DFT results

| crystal | space group | case | functional | result |
|---|---|---|---|---|
| monoclinic ZrO2 | P21/c | Ca on Zr's site next to Hf on Zr's site | HSE | total magnetization for charge state q = -2 0 μB |
| baddeleyite-type HfO2 | - | Y-Sr pair (Y_Hf–Sr_Hf) | HSE | total magnetization for charge state q = -3 0 μB |